Simulation summary

## Ba<sub>2</sub>LuO<sub>5</sub> (P2<sub>1</sub>/c)
hybrid DFT (HSE06) results
volume of the conventional unit cell (32 atoms): 551.0 Å³

## P<sub>2</sub>SiSn (I-42d)
PET-OMAD-S (machine-learned potential) results
volume of the conventional unit cell: 337.7 Å³
number of atoms in the cell: 16

## Ag<sub>4</sub>LaLu<sub>3</sub>O<sub>4</sub> (I4mm)
DFT (PBEsol) results
volume of the conventional unit cell: 427.5 Å³
number of atoms in the cell: 24

## Pd8SnGe (C2/m)
hybrid DFT (HSE06) results
volume of the conventional unit cell: 332.9 Å³
number of formula units Z: 2
volume per atom: 16.65 Å³

## BeI<sub>5</sub>Y<sub>4</sub> (C2/m)
r2SCAN+rVV10 results
volume of the conventional unit cell (20 atoms): 648.6 Å³
volume per atom: 32.43 Å³

## Cu<sub>2</sub>Pt<sub>3</sub>W (P4/mmm)
rVV10 results
volume of the conventional unit cell (Z = 1): 89.49 Å³

## CaK<sub>2</sub>O<sub>4</sub>Pb (P2/m)
hybrid DFT (HSE06) results
volume of the conventional unit cell: 125.8 Å³
number of atoms in the cell: 8

## In<sub>2</sub>Se (P-3m1)
r2SCAN+rVV10 results
volume of the conventional unit cell (3 atoms): 79.98 Å³

## AlCu<sub>2</sub>Ir (F-43m)
vdW-DF3-opt1 results
volume of the conventional unit cell: 203.7 Å³
number of formula units Z: 4
volume per atom: 12.73 Å³

## Br<sub>5</sub>Cl<sub>2</sub>Cu<sub>2</sub>Rb<sub>3</sub> (I4/mmm)
r2SCAN+rVV10 results
volume of the conventional unit cell: 676.3 Å³
number of atoms in the cell: 24
volume per atom: 28.18 Å³

## Al<sub>2</sub>B<sub>3</sub>N<sub>4</sub>Sb (Imm2)
DFT (r2SCAN) results
volume of the conventional unit cell (Z = 2): 214.6 Å³

## IrMnY (Imma)
DFT (r2SCAN) results
volume of the conventional unit cell: 215.4 Å³
number of formula units Z: 4

## GeIrOs (P4/nmm)
DFT (PBEsol) results
volume of the conventional unit cell (Z = 2): 90.91 Å³
volume per atom: 15.15 Å³

## ThReSi (I41md)
DFT (r2SCAN) results
volume of the conventional unit cell (Z = 4): 256.0 Å³

## CInTaTi (P6<sub>3</sub>mc)
LAK results
volume of the conventional unit cell: 125.5 Å³
number of atoms in the cell: 8

## GeSi4C5 (R3m)
rev-vdW-DF2 results
volume of the conventional unit cell (hexagonal axes): 325.1 Å³
number of formula units Z: 3

## O<sub>3</sub>Sn<sub>2</sub>Zn (Cmme)
rev-vdW-DF2 results
volume of the conventional unit cell (24 atoms): 433.5 Å³

## H<sub>6</sub>MnNaRb<sub>2</sub> (P-3m1)
MACE-MPA-0+D3(BJ) (machine-learned potential) results
volume of the conventional unit cell: 162.9 Å³
number of atoms in the cell: 10

## INSr<sub>2</sub> (R-3m)
DFT (PBE) results
volume of the conventional unit cell (hexagonal axes, 12 atoms): 331.7 Å³

## CaIr<sub>2</sub>Si<sub>2</sub> (I4/mmm)
DFT (r2SCAN) results
volume of the conventional unit cell (10 atoms): 166.7 Å³

## Cd<sub>3</sub>STe<sub>3</sub>Zn (Pmm2)
hybrid DFT (HSE06) results
volume of the conventional unit cell: 247.3 Å³
number of formula units Z: 1

## CoPdZr<sub>4</sub> (P4/mmm)
DFT (PBEsol) results
volume of the conventional unit cell (Z = 1): 111.1 Å³

## In3GaSe4 (I422)
PET-OMAD-S (machine-learned potential) results
volume of the conventional unit cell (16 atoms): 405.4 Å³

## Fe3Ge (Fm-3m)
DFT (r2SCAN) results
remark: doubtful
volume of the conventional unit cell: 190.2 Å³
number of formula units Z: 4

## Fe<sub>3</sub>SiW<sub>2</sub> (P6<sub>3</sub>/mmc)
DFT (r2SCAN) results
volume of the conventional unit cell (Z = 2): 151.1 Å³

## TiNbV2N4 (P4/mmm)
DFT (r2SCAN) results
remark: doubtful: a missing or small moment may come from starting with too little spin, or none
volume of the conventional unit cell: 75.77 Å³
number of formula units Z: 1

## Nb8Pt (I4/mmm)
SevenNet-l3i5 (machine-learned potential) results
volume of the conventional unit cell: 326.5 Å³
number of formula units Z: 2
volume per atom: 18.14 Å³

## BaLaTi2N5 (P4/mmm)
LAK results
volume of the conventional unit cell: 133.1 Å³
number of atoms in the cell: 9
volume per atom: 14.79 Å³

## cubic F<sub>6</sub>Mo (Im-3m)
r2SCAN+D4 results
volume of the conventional unit cell: 261.9 Å³
number of formula units Z: 2

## O<sub>6</sub>SnSrTi<sub>2</sub> (R3)
DFT (PBEsol) results
volume of the conventional unit cell (hexagonal axes, 30 atoms): 416.7 Å³

## Ba<sub>2</sub>NiO<sub>6</sub>U (Fm-3m)
hybrid DFT (HSE06) results
volume of the conventional unit cell (Z = 4): 578.1 Å³

## Al<sub>2</sub>BaO<sub>6</sub>Ti (P4/mmm)
LAK results
volume of the conventional unit cell: 104.8 Å³
number of formula units Z: 1